tetragonal B₂La₂MgO₇ [P4̄2₁m, no. 113]
functional: HSE
net moment: 0.00 μB per atom

monoclinic Nb₂PRbS₁₀ [Pc, no. 7], at a temperature of 300 K
functional: r²SCAN
cubic forces at classical thermal displacements percent of harmonic: 16
four phonon percent of heat carrying phonons scattering: 20
tunnelling percent of conductivity: 35

tetragonal strontium calcium sulfide SrCa₃S₄ [P4/mmm, no. 123]
functional: GGA-PBEsol
remark: doubtful
mean electron mass: 0.40 electron masses

monoclinic B₂Ca₂O₅ [P2₁/c, no. 14]
functional: r²SCAN
shear modulus: 40.3 GPa
Young's modulus: 105 GPa
Poisson ratio: 0.31
density: 2.79 g/cm³
hydrostatic bulk modulus: 89.6 GPa
universal anisotropy index: 0.60
observed: density 2.85 g/cm³

orthorhombic sodium cadmium tin sulfide Na₂CdSnS₄ [Pmn2₁, no. 31]
functional: r2SCAN+rVV10
net moment: 0.00 μB per atom

orthorhombic BrCl₃GeNa₂ [Amm2, no. 38]
functional: r²SCAN
hole mass (harmonic mean over directions): 1.655 m_e
highest zone-centre vibration of the computed cell: 216.5 cm⁻¹

orthorhombic intermetallic SrIn [Fdd2, no. 43]
functional: HSE06 + spin-orbit coupling
undoped Seebeck coefficient (300 K): -40 μV/K
undoped Seebeck coefficient (600 K): -65 μV/K
undoped Seebeck coefficient (900 K): -71 μV/K

In2GaAlO6 [Cm]
functional: SevenNet-0 (machine-learned potential)
lowest optical phonon at the zone centre (negative if imaginary): 67.68 cm⁻¹

trigonal CdGeIrO₆ [P3̄1c, no. 163]
functional: r2SCAN shifted to the HSE06 gap
refractive index at 589 nm (across c): 4.07
refractive index at 589 nm (along c): 2.91

tetragonal intermetallic VGaAl [I4/mmm, no. 139]
functional: r²SCAN
colour CIELAB (L*): 75
colour CIELAB (a*): 2
colour CIELAB (b*): -3
colour CIELAB (C*): 4

eulytine (Bi₄O₁₂Si₃)
functional: r²SCAN
energy above hull: 0.0 meV/atom
cohesive energy: 5.19 eV/atom
density: 6.74 g/cm³
formation energy with spin-orbit coupling: -2.073 eV/atom
observed: density 6.76 g/cm³ (eulytine, X-ray density from cell)

orthorhombic strontium molybdenum oxide SrMoO₄ [Cmcm, no. 63]
functional: r²SCAN
electrons per atom (filled shells, Mo 4d): 3.4
band centre from the valence band top (filled shells, Mo 4d): -3.32 eV
electrons per atom (filled shells, O 2p): 4.8
band centre from the valence band top (filled shells, O 2p): -1.60 eV

TaNb6Rh2 [C2/m]
functional: r²SCAN
electrons per atom (filled shells, Ta 5d): 3.8
band centre from the Fermi level (filled shells, Ta 5d): -2.58 eV
electrons per atom (filled shells, Nb 4d): 4.2
band centre from the Fermi level (filled shells, Nb 4d): -2.23 eV
electrons per atom (filled shells, Rh 4d): 8.2
band centre from the Fermi level (filled shells, Rh 4d): -3.42 eV

hexagonal BK₂O₃ [P6₃/mmc, no. 194]
functional: r²SCAN
distance to the next valence band of its spin: 0.00 eV

orthorhombic intermetallic TiW [Amm2, no. 38]
functional: PBEsol + spin-orbit coupling
plasma energy: 4.2 eV
root mean square Fermi speed: 0.30 ×10⁶ m/s
coupling weighted logarithmic mean phonon energy: 19 meV
coupling weighted root mean square phonon energy: 22 meV
lambda times mean square phonon energy: 300 meV²
phonon energy below which half of lambda lies: 21 meV

orthorhombic rubidium platinum rhodium sulfide Rb₂Pt₂RhS₄ [Fmmm, no. 69]
functional: HSE
sizes of the largest moments within atomic spheres (Rh): 0.68 μB

orthorhombic manganese scandium indium telluride MnScInTe₃ [Pnma, no. 62]
functional: r2SCAN+rVV10
sizes of spin moments (with spin-orbit coupling, Mn): 4.21 μB

trigonal CEr₂N₂O₂ [P3̄m1, no. 164]
functional: r²SCAN
bulk over shear modulus: 4.79
longitudinal sound speed: 4.99 km/s
transverse sound speed: 2.02 km/s
mean sound speed: 2.28 km/s
Debye temperature: 286 K
minimum lattice thermal conductivity: 0.89 W/(m K)

cubic S₄Se₄SiV₄ [F4̄3m, no. 216]
functional: r2SCAN+U
remark: without LO-TO splitting
top optical phonon: 418 cm⁻¹

tetragonal AmOSbZn [P4/nmm, no. 129]
functional: r²SCAN
plasma frequency: 2.51 eV
rms Fermi velocity: 2.98 ×10⁵ m/s
resistivity times mean free path: 33.2 ×10⁻¹⁶ Ω m²
lowest plasma frequency: 0.67 eV
highest plasma frequency: 3.04 eV
resistivity times mean free path along best axis: 24.2 ×10⁻¹⁶ Ω m²

InSb-I, Sn dopant on a Sb site (Sn_Sb)
functional: r2SCAN+rVV10 with HSE06 band edges
transition level above valence band (0/-1): 0.07 eV
transition level below conduction band (0/-1): 0.29 eV

tetragonal Ca₂Ge₇O₁₆ [P4̄b2, no. 117], O self-interstitial (Oᵢ), under the most favorable growth conditions for the defect
functional: r2SCAN with HSE06 band edges
formation energy with Fermi level at valence band top (charge +2): 0.26 eV
formation energy with Fermi level at valence band top (charge +1): 1.19 eV
formation energy with Fermi level at valence band top (charge 0): 2.87 eV
formation energy with Fermi level at valence band top (charge -1): 6.01 eV
formation energy with Fermi level at valence band top (charge -2): 8.66 eV

monoclinic Al₂Mg₃O₈Si [Cm, no. 8], (010) biaxial strain, ε∥ = +1%, ε⊥ = 0
functional: r²SCAN
hole mass (harmonic mean over directions): 3.475 m_e
energy relative to the unstrained cell: 2.004 meV/atom
mean in-plane stress, positive in tension: 3.668 GPa

tetragonal Cl₂CuO₂Sr₂ [I4/mmm, no. 139]
functional: r²SCAN
vibrational free energy (50 K): 40 meV/atom
vibrational free energy (100 K): 37 meV/atom
vibrational free energy (200 K): 22 meV/atom
vibrational free energy (600 K): -122 meV/atom
vibrational free energy (1000 K): -338 meV/atom